Simulation summary

We ran r2SCAN+rVV10 on Y8Sb3Te4S (R-3m) and found that its colour CIELAB (L*) is 60, its colour CIELAB (a*) is -3, its colour CIELAB (b*) is -3 and its colour CIELAB (C*) is 4.